First-principles data

According to r2SCAN, TaNbMn (space group No. 107) has a unit cell volume of 93.24 Å³ and a number of formula units Z of 2. According to MACE-MPA-0 (machine-learned potential), LiPdGaCl$_6$ (space group No. 163) has a unit cell volume of 380.6 Å³, a number of atoms in the cell of 18 and a volume per atom of 21.15 Å³. At the r²SCAN+rVV10 level, Rb$_2$CeSnSe$_4$ (space group No. 10) shows a unit cell volume of 253.0 Å³ and a number of formula units Z of 1. According to r2SCAN, Mg$_5$Pt$_2$Ga$_5$ (space group No. 12) has a unit cell volume (Z = 2) of 433.4 Å³. According to GFN1-xTB (tight binding), AlB$_3$N$_4$ (space group No. 6) has a unit cell volume (8 atoms) of 64.39 Å³ and a volume per atom of 8.049 Å³. At the PBE level, MnFe$_2$Ge (space group No. 225) (remark: not the ground state) shows a unit cell volume of 184.2 Å³ and a number of atoms in the cell of 16. According to r2SCAN, MgNi$_5$Te$_6$ (space group No. 162) has a unit cell volume (Z = 1) of 234.2 Å³. At the PBE level, copper manganese arsenide (MnCuAs) (space group No. 62) shows a unit cell volume (Z = 4) of 177.7 Å³. According to PBEsol, InB$_3$N$_2$P$_2$ (space group No. 156) has a unit cell volume (Z = 1) of 88.90 Å³. According to r2SCAN, Al$_2$HfO$_5$ (space group No. 63) has a unit cell volume (Z = 4) of 353.3 Å³. According to PBEsol, BaSrZr2O6 (space group P4/mmm) has a unit cell volume of 143.7 Å³ and a number of atoms in the cell of 10. At the r²SCAN+D3(BJ)-ATM+SOC level, TaNbRu (space group Fmm2) shows a unit cell volume (12 atoms) of 196.7 Å³.